First-principles data

W3PN2 (R32, rhombohedral) was studied in DFT (PBEsol), where its isotropic aggregate VS equals 1.916 km s⁻¹ and its Debye temperature from elastic constants equals 284.4 K.